Calculations on FeMo3B4 [Pm, monoclinic] with PBEsol yield an atomic volume of 9.7 Å³ per atom.
With r2SCAN, we obtain for Ca2MnCrN4 [Pmmn] a maximum local spin magnetic moment μ_spin within a sphere of 3.37 μB.
With r2SCAN+rVV10, we obtain for a Mg dopant on an Ag site (Mg_Ag) in AgGeTaO5 [C2/c, monoclinic] (1/4 substitution) a computed largest E_g near the Fermi energy of 2.716 eV and a computed ε(lowest unoccupied) − ε(highest occupied) of 0.000 eV.
With r2SCAN, we obtain for Cu4AgAu [F-43m, cubic] an ε″ (interband, 3 eV) of 8.5 and an ε″ (interband, 5 eV) of 3.2.
Calculations on Mg3RhIn4 [I4/mmm, tetragonal] with r2SCAN yield an unscreened plasma frequency of 6.09 eV, an rms band velocity at the Fermi level of 8.73 ×10⁵ m/s, an electrical resistivity times electron MFP of 12.4 ×10⁻¹⁶ Ω m², a minimum plasma frequency of 4.36 eV, a maximum plasma frequency of 6.78 eV and a resistivity × MFP along the best axis of 10.4 ×10⁻¹⁶ Ω m².
With r2SCAN+rVV10, we obtain for Mg2PbBi2 [P-3m1, trigonal] (temperature: 300) a κ_L,c(300 K) from DFT (r2SCAN) + phonon BTE of 0.81 W/m-K.
With r2SCAN, we obtain for MgPa2S5 [Pbam, orthorhombic] a CBM effective mass of 1.40 m_e.
Calculations on Ga-vacancy-assisted migration of Ga-site Ge in wurtzite GaN [P63mc, hexagonal] (2- charge state) with r2SCAN yield a (0 0 1) in-plane migration barrier of 2.58 eV, a highest transition-state energy among solute hops of 2.58 eV and an upper bound on the 3D migration barrier of 3.20 eV.
With r2SCAN, we obtain for Y2ZnSnGe [Pmmn, orthorhombic] an electric field gradient (EFG) V_zz at tin nuclei of 3.40 ×10²¹ V/m², an electric field gradient asymmetry η at the tin nucleus of 0.85, an electric field gradient (EFG) V_zz at germanium nuclei of 4.60 ×10²¹ V/m², an electric field gradient asymmetry η at the germanium nucleus of 0.32, a magnitude of the Ge quadrupole coupling constant of 21.8 MHz and a highest Ge NQR frequency of 3.60 MHz.
With r2SCAN+U, we obtain for Co6OF11 [Cm, monoclinic] a magnetisation μ_0M of 0.056 T.
With r2SCAN + spin-orbit coupling, we obtain for electrons as charge carriers in Rb2BaMo2O8 [R-3m, rhombohedral] a S (600 K, doping 1e+18 cm⁻³) of -784 uV/K, a S (600 K, doping 1e+19 cm⁻³) of -586 uV/K, a S (600 K, doping 1e+20 cm⁻³) of -388 uV/K and a S (600 K, doping 1e+21 cm⁻³) of -193 uV/K.
Calculations on MgZn6Al2 [Immm] with r2SCAN yield a lightness in the CIE L*a*b* color space of 93, an a* of 1, a b* of 0.00 and a CIELAB chroma of 1.